DFT results

LaO3 (Cmcm, no. 63) by BLYP -> cell volume V (16 atoms) 229.1 Å³
Ta2SiO7 (C2, no. 5) by r²SCAN+rVV10 -> unit-cell volume 1938 Å³, number of atoms in the cell 160